InNiSb in F-43m, neutral vacant In site (Va(In)), 24-site supercell; PBEsol+DMFT; largest paramagnetic-state d-shell local moment at long times: 0.061 μB; largest equal-time local magnetic moment of any d shell: 0.961 μB
MgNiO2 in I41/amd, -1% biaxial strain in the (001) plane; PBEsol+DMFT (remark: not the ground state); largest paramagnetic-state d-shell local moment at long times: 1.880 μB; largest equal-time local magnetic moment of any d shell: 1.909 μB